{"formula": "P-4m2 InGaAs2(100) [zincblende (110)] on R-3 Ba2BiSbO6(11-20)", "xc": "r²SCAN+rVV10", "work per unit area to separate the interface into two free surfaces [J m⁻²]": 0.78, "shortest interfacial contact distance [Å]": 1.79, "interface dipole [eV]": 0.53}
{"formula": "monoclinic Sr-Rh-Zn compound Sr2Rh2Zn3", "sg": "C2/m, No. 12", "xc": "r2SCAN", "shear modulus G [GPa]": 26.9, "elastic modulus (E) [GPa]": 70.8, "Poisson's ratio (μ)": 0.32, "density [g/cm³]": 6.49, "B [GPa]": 62.8, "universal elastic anisotropy (AU)": 1.2}
{"formula": "rhombohedral Ti-Rh-Bi compound TiRh3Bi12", "sg": "R-3, No. 148", "xc": "r²SCAN+rVV10", "volume [Å^3/atom]": 29}
{"formula": "monoclinic Pb4GeSn3", "sg": "Cm, No. 8", "xc": "HSE06", "lowest zone-center optical phonon frequency (negative if imaginary) [cm-1]": 16.87}
{"formula": "orthorhombic BeCd3Te2Se2", "sg": "Cmm2, No. 35", "xc": "BEEF-vdW", "remark": "doubtful", "hole effective mass (harmonic mean over directions) [mₑ]": 0.646}
{"formula": "Lu3TaO7", "sg": "P-1", "case": "holes", "xc": "HSE06 + spin-orbit coupling", "maximum S²σ/τ at 300 K [×10¹⁰ W/(m K² s)]": 9.4, "maximum S²σ/τ at 600 K [×10¹⁰ W/(m K² s)]": 13, "maximum S²σ/τ at 900 K [×10¹⁰ W/(m K² s)]": 15}
{"formula": "orthorhombic Ba4AgAuO6 (barium silver gold oxide)", "sg": "Cmcm, No. 63", "case": "substitutional K on the Ba site (K_Ba), site 8e at 0.35 0 0", "xc": "r²SCAN with HSE06 band edges", "remark": "further charges may be stable", "(0/1−) level relative to the valence band maximum [eV]": 0.21, "(0/1−) level's depth below the conduction band minimum [eV]": 2.85}
{"formula": "amorphous Al2MgO4", "case": "N interstitial (N_i)", "xc": "HSE06", "remark": "this method failed its lab check; a learned potential made the glass", "σ[ε(-1/-3)] over sites, level referenced to the VBM [eV]": 0.43, "σ[ε(0/-3)] over sites, level referenced to the VBM [eV]": 0.21}
{"formula": "monoclinic Mg-Pd-Ga compound Mg3Pd4Ga7", "sg": "C2/m, No. 12", "xc": "r2SCAN", "density of states at the Fermi energy [per eV per atom]": 0.29}
{"formula": "rhombohedral K2Cd2W2Te4Br3Cl3", "sg": "R3, No. 146", "xc": "r²SCAN+rVV10", "volume [Å^3/atom]": 29}
{"formula": "tetragonal Ba2RhO3F", "sg": "P4/nmm, No. 129", "xc": "r2SCAN", "electric field gradient Vzz at Rh [×10²¹ V/m²]": 12.9, "electric field gradient asymmetry η at the rhodium nucleus": 0.00, "electric field gradient Vzz at F [×10²¹ V/m²]": 1.41, "electric field gradient asymmetry η at the fluorine nucleus": 0.00}
{"formula": "tetragonal KMnCuAs2 (potassium manganese copper arsenide)", "sg": "I-4m2, No. 119", "xc": "r2SCAN", "volume magnetization μ0M [T]": 0.32, "spin polarization at EF [%]": 100}